## Sm4Mo4O11 (samarium molybdenum oxide) (Pbam)
r2SCAN+U results
μ_net without 4f moments: 0.00 μB per formula unit

## Tm2Co12P7 (P-6)
r2SCAN results
μ_net without 4f moments: 6.46 μB per formula unit
magnetization μ₀M without 4f moments: 0.31 T
Fermi-level spin polarization in percent (4f moments excluded): 27

## Tb3Co11B4 (terbium cobalt boride) (P6/mmm)
r2SCAN results
μ_net without 4f moments: 10.32 μB per formula unit
magnetization μ₀M without 4f moments: 0.57 T